First-principles data

Ti6Zn2AlIn3 (space group I4mm) was studied in PBEsol, where its unit-cell volume (24 atoms) equals 402.9 Å³. Within r2SCAN+rVV10, MgGa2I8 (space group C2/m) is found to have a volume of the unit cell (Z = 2) of 862.0 Å³. Within r2SCAN, Li2IrTl (space group Fm-3m) is found to have a cell volume (Z = 4) of 231.2 Å³. lithium cobalt(II) phosphate (space group P21) was studied in r2SCAN+U, where its volume of the conventional unit cell equals 169.0 Å³ and its number of formula units Z equals 2. LaZnAg3Si2 (space group Amm2) was studied in PBEsol, where its conventional cell volume equals 252.3 Å³ and its number of atoms in the cell equals 14. Within PET-OMat-S (machine-learned potential), SrLaPd2As2 (space group C2/m) is found to have a unit cell volume (12 atoms) of 282.5 Å³. Within r2SCAN+rVV10, tantalum(IV) telluride (space group P21/m) is found to have a conventional cell volume (6 atoms) of 162.0 Å³. Mo8Cr (space group I4/mmm) was studied in r2SCAN, where its volume of the unit cell (18 atoms) equals 273.6 Å³ and its volume per atom equals 15.20 Å³. Within PBEsol, Ta3Mo (space group I4/mmm) is found to have a cell volume V (16 atoms) of 271.4 Å³ and a volume per atom of 16.96 Å³. Within r2SCAN, Ba3HfO5 (space group I4/mcm) is found to have a cell volume V of 670.1 Å³ and a number of formula units Z of 4. Within PBEsol, Hf2OsAl3 (space group P63/mmc) is found to have a conventional cell volume (Z = 2) of 197.7 Å³. Within revPBE, CrNiAs (space group P-62m) is found to have a volume of the conventional unit cell (Z = 3) of 127.7 Å³.